crystal, space group, theory, remark, result
SrCdBi2, #139, r²SCAN+SOC, "The undoped crystal's own electrons and holes change the coefficient by 10 μV/K or more up to 10²⁰ per cm³ at 300 K, up to 10²¹ at 600 K and up to 10²¹ at 900 K, and the second set's often at heavier doping and lower temperature too. Those values, of which some even have their sign reversed, hang on the overlap, and on giving electrons and holes the same relaxation time. r2SCAN can close a real gap. HSE06 gives these bands no gap", intrinsic a-axis conductivity normalised by the relaxation time τ at 300 K 120 ×10¹⁸ per Ω m s; intrinsic a-axis conductivity normalised by the relaxation time τ at 600 K 160 ×10¹⁸ per Ω m s; intrinsic a-axis conductivity normalised by the relaxation time τ at 900 K 190 ×10¹⁸ per Ω m s; relaxation-time-normalized electrical conductivity of the undoped crystal parallel to the c axis at 300 K 14 ×10¹⁸ per Ω m s; relaxation-time-normalized electrical conductivity of the undoped crystal parallel to the c axis at 600 K 15 ×10¹⁸ per Ω m s; relaxation-time-normalized electrical conductivity of the undoped crystal parallel to the c axis at 900 K 14 ×10¹⁸ per Ω m s
Fe2CoPt2Ni, #99, MACE-MPA-0 (machine-learned potential), -, cell volume per atom 13.2 Å³/atom